{"formula": "BiTeBr", "sg": "P3m1", "xc": "r2SCAN shifted to the HSE06 gap + SOC", "ordinary refractive index at 589 nm": 3.76, "index of refraction along c at a wavelength of 589 nm": 3.58}
{"formula": "monoclinic InZrSe2", "sg": "C2/m", "xc": "r2SCAN+rVV10", "average QTAIM atomic volume of In [Å^3]": 31.5, "average QTAIM atomic volume of Zr [Å^3]": 13.5, "average QTAIM atomic volume of Se [Å^3]": 29.6}
{"formula": "BaSrCa4P2Bi2", "sg": "I4mm", "xc": "PET-OMAD-S+D3(BJ) (machine-learned potential)", "remark": "without LO-TO splitting", "highest phonon wavenumber at q = 0 (without LO–TO splitting) [cm^-1]": 356}
{"formula": "monoclinic Rb3GdBr6 (22-1)", "sg": "C2", "xc": "r2SCAN+rVV10", "γ_surf [J/m^2]": 0.2}
{"formula": "monoclinic Ni8SbP2", "sg": "C2/m", "xc": "r2SCAN meta-GGA", "CIE 1976 lightness": 76, "redness (a*)": 1, "CIELAB yellow-blue coordinate b*": 6, "CIELAB chroma C*": 6}
{"formula": "monoclinic CaB2O4 (calcium metaborate)", "sg": "P21/c", "xc": "r2SCAN+U", "magnetization M [Bohr magnetons per atom]": 0.0}
{"formula": "BaCuSi4O10", "sg": "P4/ncc", "xc": "r2SCAN+U", "magnetic moment at the Cu site [μB]": 0.74}
{"formula": "Fm-3m Pt(110) on Pnma ZrGe(110), fit 3", "xc": "r2SCAN+rVV10", "work of separation [J/m^2]": 4.61, "d_min (film–substrate) [Å]": 2.47, "Φ(Pt) − Φ(ZrGe) [eV]": 1.43}
{"formula": "cubic TiRuIrAl", "sg": "F-43m", "xc": "r2SCAN meta-GGA", "Pugh ratio (K/G)": 1.65, "speed of sound (longitudinal) [km/s]": 6.36, "transverse elastic wave velocity vt [km/s]": 3.68, "Debye sound velocity vD [km/s]": 4.09, "Debye temp. [K]": 506, "κL,min [W/mK]": 1.3}
{"formula": "monoclinic Sr2BN2I", "sg": "P21/m", "xc": "r2SCAN + SOC", "spin-splitting energy ΔE (VB) [meV]": 0.00, "spin-splitting coefficient αVB [eV Å]": 0.00, "CB spin splitting [meV]": 0.00, "spin-splitting coefficient α for conduction electrons [eV Å]": 0.00}
{"formula": "trigonal Cd4Se3Te", "sg": "P3m1", "case": "Bi_Se defect (site 1 of 6), 1 in 18", "xc": "DFT-LDA", "remark": "doubtful", "total magnetic moment per cell [μB]": 0.433, "largest local spin magnetic moment μ_spin [μB]": 0.200}
{"formula": "monoclinic BiInS3", "sg": "P21/m", "xc": "r2SCAN+rVV10", "mean Bader effective charge QB of Bi [e]": 1.36, "mean Bader effective charge QB of In [e]": 1.42, "mean Bader effective charge QB of S [e]": -0.93}